Calculated properties

crystal; space group; theory; calculated energy difference ΔE (absorption onset minus band gap) [eV]; direct optical absorption onset E_onset at 10 μm⁻¹ [eV]; optical absorption coefficient for vertical transitions at a wavelength of 589 nm [per μm]; ideal solar cell efficiency for a 0.5 μm thick absorber with direct absorption only [%]
Bi3Ba5F; #140; r2SCAN+rVV10 shifted to the HSE06 gap; 0.06; 1.48; 27; 29.5
NaZnCrO4; I-4; r2SCAN+U shifted to the HSE06 gap; 0.27; 3.99; 0.00; 6.4
AuCe2P2O; #2; r2SCAN shifted to the HSE06 gap; 0.27; 0.76; 27; 7.4
PuLaNa2Se4; #10; r2SCAN+rVV10 shifted to the HSE06 gap; 0.22; 3.64; 0.00; 8.3